Calculated properties

r2SCAN gives Ba3Si2O4Te3 (#160) a conventional cell volume (hexagonal axes, Z = 3) of 923.4 Å³.
r2SCAN predicts that FeCoGe4 (I4/mcm) has a volume of the unit cell of 344.9 Å³ and a number of formula units Z of 4.
r2SCAN gives Sr7Au3 (#186) a volume of the unit cell of 770.6 Å³, a number of formula units Z of 2 and a volume per atom of 38.53 Å³.
LDA predicts that In6NP4As (#146) has a conventional cell volume (hexagonal axes) of 842.8 Å³ and a number of formula units Z of 3.
r2SCAN gives Zr4TiZn (#65) a cell volume V (12 atoms) of 246.9 Å³.
r2SCAN gives MgGeAs2 (#122) a volume of the unit cell (16 atoms) of 395.5 Å³.
r2SCAN gives Cs3GeTeS3 (#12) a unit cell volume of 1347 Å³, a number of atoms in the cell of 32 and a volume per atom of 42.10 Å³.
r2SCAN predicts that Mg4SiN4 (#63) has a conventional cell volume of 405.0 Å³ and a number of formula units Z of 4.
r2SCAN predicts that Ag4SrAs2 (#166) has a unit-cell volume (hexagonal axes, 21 atoms) of 440.8 Å³ and a volume per atom of 20.99 Å³.
r2SCAN+U gives MnNpCl5 (#15) a volume of the unit cell (28 atoms) of 935.5 Å³ and a volume per atom of 33.41 Å³.
optB88-vdW gives Sc3Ru2Ga (#123) a volume of the unit cell (Z = 1) of 103.2 Å³.
r2SCAN predicts that CaYCuS3 (#62) has a cell volume of 475.7 Å³ and a number of formula units Z of 4.
MACE-MPA-0 (machine-learned potential) gives Ta2Nb5P7 (C2/m) a unit cell volume of 445.0 Å³ and a number of atoms in the cell of 28.
r2SCAN gives PbCaTe2 (#123) a cell volume (4 atoms) of 135.6 Å³.
PBEsol predicts that MgCd3S2Se2 (#42) has a volume of the unit cell of 828.2 Å³, a number of formula units Z of 4 and a volume per atom of 25.88 Å³.
r2SCAN+U predicts that CuMn2O4 (#14) has a unit cell volume (28 atoms) of 294.6 Å³.
PBE predicts that WMo2 (#164) has a cell volume (Z = 1) of 47.81 Å³.
r2SCAN+rVV10 predicts that CaAu4Bi4 (I4/m) has a unit cell volume of 473.2 Å³, a number of formula units Z of 2 and a volume per atom of 26.29 Å³.
MACE-MPA-0 (machine-learned potential) gives ordered Zr0.25Hf0.5Ti0.25O2 (#21) a cell volume of 331.4 Å³ and a number of atoms in the cell of 24.
HSE06 gives LiCuMgSnS4 (#82) a unit-cell volume of 344.6 Å³ and a number of atoms in the cell of 16.
r2SCAN predicts that Ce3GaN (#221) (remark: doubtful) has a volume of the conventional unit cell of 116.6 Å³ and a number of atoms in the cell of 5.
N12 predicts that BaSrAg2Se3 (#8) has a unit cell volume (28 atoms) of 743.6 Å³ and a volume per atom of 26.56 Å³.
PET-MAD-S 1.6 (machine-learned potential) gives Sn2Ge9Si (#156) a conventional cell volume of 296.5 Å³ and a number of atoms in the cell of 12.
r2SCAN+rVV10 predicts that rock-salt TbAs has a unit-cell volume of 196.3 Å³, a number of atoms in the cell of 8 and a volume per atom of 24.54 Å³.
optB88-vdW gives 3R-NbS2 a unit cell volume (hexagonal axes, 9 atoms) of 178.9 Å³.
PBEsol gives Fe5W3 (#155) a conventional cell volume (hexagonal axes, Z = 3) of 298.7 Å³ and a volume per atom of 12.45 Å³.
PET-OMAD-S (machine-learned potential) predicts that W3Pd2 (I4/mmm) has a unit cell volume of 150.7 Å³ and a number of formula units Z of 2.
r2SCAN predicts that Ca6Zn2O (#14) has a conventional cell volume (18 atoms) of 493.6 Å³ and a volume per atom of 27.42 Å³.
PBEsol predicts that SrCaCu3O5 (#44) has a cell volume V of 233.8 Å³, a number of formula units Z of 2 and a volume per atom of 11.69 Å³.
r2SCAN predicts that MoSi2-type AlAu2 has a conventional cell volume of 98.19 Å³ and a number of formula units Z of 2.
r2SCAN+rVV10 gives ordered In0.25Al0.75As (#31) a conventional cell volume of 382.6 Å³ and a number of atoms in the cell of 16.
MS1 gives ordered YSi0.5Ge0.5 (#38) a volume of the conventional unit cell of 177.8 Å³ and a number of atoms in the cell of 8.